Computed values

* FrVTe2 (C2/c): r²SCAN+rVV10 energy above the convex hull 47 meV per atom, theoretical density 5.41 g/cm^3, formation energy with SOC -0.790 eV/atom
* trigonal barium zinc arsenide BaZn$_{2}$As$_{2}$ (P-3m1): r2SCAN meta-GGA energy above the convex hull 39 meV per atom, energy of cohesion 2.94 eV/atom, theoretical density 5.76 g/cm^3